First-principles data

formula  symmetry  case  method  mean relative phonon linewidth at 300 K (r2SCAN) [%]  wave-like tunneling fraction of the lattice thermal conductivity at 300 K calculated with r2SCAN [%]
hexagonal Nd4NiSi3O13  P6_3  temperature: 300  Boltzmann equation in r2SCAN  5.9  50
chrisstanleyite (Ag2Pd3Se4)  -  temperature: 300  Boltzmann equation in r2SCAN  3.2  17